Calculated properties

We ran PBEsol on tetragonal Ti3WCu2 (space group P4/mmm) and found that its lattice parameter along the a axis is 3.142 Å, its c-axis lattice parameter is 8.884 Å, its mass per unit volume is 8.608 g/cm^3 and its mean nearest-neighbour distance is 2.652 Å.

When Ho2O3 (space group Ia-3) (at 300 K) is calculated with r2SCAN, the cubic anharmonic force as a percentage of the harmonic force at classical thermal displacements is 14, the four-phonon share of heat-carrying phonon scattering in per cent is 2 and the percentage contribution of tunneling to thermal conductivity is 6.